Computed values

LDA run on In2BAsSb2 (P3m1) finished: unit cell volume (6 atoms) = 154.5 Å³
r2SCAN+rVV10 run on P₂Se (Pm) finished: volume of the conventional unit cell (6 atoms) = 146.1 Å³
PBE+D3 run on ZnSe (Fm-3m) finished: unit cell volume (Z = 4) = 150.0 Å³, volume per atom = 18.76 Å³
r2SCAN run on UIr₂ (Fd-3m) finished: volume of the unit cell (24 atoms) = 426.7 Å³, volume per atom = 17.78 Å³
PBEsol run on HfTiVMoO₈ (P2) finished: cell volume V = 145.5 Å³, number of atoms in the cell = 12, volume per atom = 12.12 Å³
r2SCAN run on PbGa₂O₄ (Fd-3m) finished: conventional cell volume = 714.7 Å³, number of formula units Z = 8
r2SCAN+rVV10 run on Cs3Al2H3F6 (P63/mmc) finished: cell volume (28 atoms) = 503.4 Å³, volume per atom = 17.98 Å³
MACE-MPA-0 (machine-learned potential) run on InAlO₃ (Imma) finished: volume of the conventional unit cell (20 atoms) = 205.8 Å³, volume per atom = 10.29 Å³
r2SCAN run on B1 SrSe finished: volume of the conventional unit cell (Z = 4) = 247.6 Å³, volume per atom = 30.95 Å³
LDA run on InGa3AlSb5 (Cm) finished: unit cell volume = 586.8 Å³, number of atoms in the cell = 20
PBEsol run on Ti5TaCo6 (Cmmm) finished: conventional cell volume (Z = 2) = 310.4 Å³
r2SCAN run on BeCdGeSO₃ (P1) finished: cell volume = 99.57 Å³, number of atoms in the cell = 7
r2SCAN run on Co₉H (R-3m) finished: volume of the unit cell (hexagonal axes) = 296.7 Å³, number of atoms in the cell = 30, volume per atom = 9.890 Å³
HSE06 run on Lu(NH₂)₃ (R-3c) finished: unit cell volume (hexagonal axes) = 529.8 Å³, number of formula units Z = 6
LDA run on NaCl-type YbP finished: volume of the unit cell (8 atoms) = 161.9 Å³
PET-OMat-S (machine-learned potential) run on WCrN (P4/nmm) finished: unit-cell volume (6 atoms) = 64.49 Å³